DFT results

When MnFe₃PtNi₃ (space group Cm) is calculated with DFT (PBEsol) (remark: not the ground state), the minimum distance from Fe to its nearest neighbors is 2.428 angstrom and the maximum first-shell bond length around iron is 2.622 angstrom.